1. Li2InGa2Ge2P in P3m1, trigonal: vdW-DF3-opt2 net magnetic moment 0.00 μB per formula unit
2. ScAlB2O6 in C2/c, monoclinic: r²SCAN net magnetic moment 0.00 μB per formula unit
3. SrIn2RuO6 in P-3m1, trigonal: r²SCAN net magnetic moment 0.00 μB per formula unit
4. Mg15HgB144N16 in R3m, rhombohedral: r²SCAN net magnetic moment 0.00 μB per formula unit
5. Ca2Eu2BiAsO in I4mm: r2SCAN+rVV10 net magnetic moment 14.0 μB per formula unit
6. Mg2TiIr5B2 in P4/mbm, tetragonal: r²SCAN net magnetic moment 0.00 μB per formula unit
7. Hf3SiC4 in R3m, rhombohedral: r²SCAN net magnetic moment 0.00 μB per formula unit
8. BaLa4Mn5O15 in C2/m, monoclinic: r2SCAN+U net magnetic moment 19.0 μB per formula unit
9. Co4MnAlGa2 in P4/mmm, tetragonal: HSEsol (remark: other calculations of this phase find no net moment) net magnetic moment 7.47 μB per formula unit
10. Ni11Fe2O14 in P-1, triclinic: HSE net magnetic moment 8.00 μB per formula unit
11. La3NbSn2Sb3 in P6_3/mcm, hexagonal: r²SCAN net magnetic moment 0.00 μB per formula unit
12. Ir3Zn2Al in P-3m1, trigonal: GGA-PBEsol net magnetic moment 0.00 μB per formula unit